Simulation summary

Crystal & Space group & Method & Remark & Result \\
\hline
barium palladium oxide Ba$_{35}$PdO$_{36}$ & Amm2 & r²SCAN & - & unit cell volume 2939 Å³; number of formula units Z 2 \\
Hg7In32TcSe24 & P1 & r2SCAN+rVV10 & - & conventional cell volume 1779 Å³; number of atoms in the cell 64 \\
tantalum pentoxide & Cmmm & SevenNet-l3i5 (machine-learned potential) & - & unit cell volume (14 atoms) 198.1 Å³ \\
Cu2CdGeSe4 & Fmm2 & PBEsol & - & unit-cell volume (Z = 4) 723.8 Å³ \\
Al$_2$NiZn$_2$Zr$_3$Mg & Amm2 & AM05 & - & unit-cell volume 305.4 Å³; number of formula units Z 2 \\
GeSi3 & P-4m2 & PBEsol & - & volume of the unit cell 166.1 Å³; number of atoms in the cell 8 \\
gallium aluminum selenide GaAlSe$_2$ & P$\bar{6}$m2 & LDA & - & unit cell volume 189.3 Å³; number of atoms in the cell 8; volume per atom 23.66 Å³ \\
dicalcium silicate & C2/c & rigid-ion Morse (force field) & doubtful: it relaxed to a cell whose proportions differ from the given one's by over 8% & unit cell volume (28 atoms) 371.1 Å³ \\